Computed values

Ca2RhF8 (C2/m) by r2SCAN and HSE06 → position of the strongest infrared absorption band 646 cm⁻¹, infrared intensity I_IR of the strongest IR-active phonon 548 km/mol, total integrated IR intensity 3287 km/mol, maximum polar-mode LO frequency ω_LO 716 cm⁻¹